DFT results

orthorhombic Zn2CuMgSr (Imm2, #44) was studied in r²SCAN, where its Mg NQCC (absolute value) equals 1.80 MHz, its highest-frequency Mg NQR line equals 0.513 MHz, its principal component of the electric field gradient at the copper site equals 2.65 ×10²¹ V/m², its EFG asymmetry parameter η at the Cu site equals 0.59, its Cu NQCC (absolute value) equals 14.1 MHz and its highest-frequency Cu NQR line equals 7.46 MHz.
Within r²SCAN, tetragonal AlZn2Ni5 (I4/mmm, #139) is found to have an ε′(633 nm) of -10 and an imaginary dielectric function ε_2(633 nm) of 16.
cubic Cr11Si5 (Pm-3m, #221) was studied in PBEsol+DMFT, where its largest paramagnetic-state d-shell local moment at long times equals 0.822 Bohr magnetons, its maximum instantaneous local moment of a d shell equals 2.147 Bohr magnetons and its quasiparticle mass enhancement equals 1.817.
orthorhombic Zn4CoY (Pmma, #51) was studied in r²SCAN, where its 4d-projected local density of states at the Fermi level per eV per yttrium atom equals 0.84, its 3d-projected local density of states at the Fermi level per eV per cobalt atom equals 0.78 and its 3d-projected local density of states at the Fermi level per eV per zinc atom equals 0.011.